Calculated properties

Compound, Symmetry, Theory, Percentage of the positive CTE contribution offset by negative-Grüneisen modes at 300 K (r2SCAN) [%], r2SCAN full-QHA average linear CTE at 300 K [10⁻⁶/K], r2SCAN mismatch in average coefficient of linear thermal expansion over 300–1000 K against a target of 8 × 10⁻⁶/K [10⁻⁶/K]
tetragonal YIn2, #141, DFT (r2SCAN), 0.00, 18.0, 8.8